Computed values

crystal, space group, theory, remark, E_form [eV per atom]
orthorhombic CoNi2Cu3Zn3Al3, Cmm2, AM05, doubtful: it includes the strain energy of another functional's geometry, -0.30